First-principles data

According to PBE, BiClTe in P6_3mc has a unit-cell volume (Z = 2) of 224.5 Å³. At the PBE level, Ni2RuSi6 in Immm shows a volume of the unit cell of 250.9 Å³ and a number of atoms in the cell of 18. According to r2SCAN+rVV10, O3Yb2 in R-3c has a conventional cell volume (hexagonal axes, Z = 6) of 408.6 Å³. At the r²SCAN level, Ga2S3 in Fddd shows a volume of the unit cell of 1531 Å³, a number of formula units Z of 16 and a volume per atom of 19.14 Å³.